First-principles data

LiNi4Cd8 (I4/mmm), (1 1 2) surface plane, non-spin-polarized by DFT-r2SCAN => E_vac − E_F 3.98 eV
Pt2B (P63/mmc), (10-11) surface plane, B-terminated, with Pt beneath by DFT-r2SCAN => E_vac − E_F 5.28 eV
B2 CoAl (Pm-3m), (111) surface by DFT-r2SCAN => E_vac − E_F 4.43 eV
Sc12C5S7 (P-31m), (2-1-12) surface by DFT-r2SCAN => E_vac − E_F 2.69 eV
ZrZn2Al (P4/mmm), (111) surface by DFT-PBEsol => E_vac − E_F 3.97 eV
NbRu5 (Cmmm), (1 0 0) surface plane, slab thickness = 3.8 Å by DFT-r2SCAN => E_vac − E_F 4.37 eV
NiAl12 (Im-3), (0 0 1) surface plane, slab thickness = 7.5 Å by r²SCAN+rVV10 => E_vac − E_F 4.07 eV
Ta3Mo3N4 (P4mm), (1 0 0) surface plane, Ta2MoN2-terminated, with TaMo2N2 beneath by DFT-r2SCAN => E_vac − E_F 3.94 eV
Ba2As (Fm-3m), (110) surface, 8.2 Å film by DFT-PBEsol => E_vac − E_F 2.44 eV
YAu2In, slab cut parallel to the (11-20) plane, roughly 9 angstroms thick, using the ordered phase's crystallographic axes, outermost gold atoms replaced by platinum by DFT-HSE06 => E_vac − E_F 3.91 eV
Li2PtAl (F-43m), (1 1 0) surface plane, slab thickness = 8.5 Å by HSE12s => E_vac − E_F 3.91 eV
Ti5N4 (P-3m1), (10-14) surface plane by DFT-r2SCAN => E_vac − E_F 2.95 eV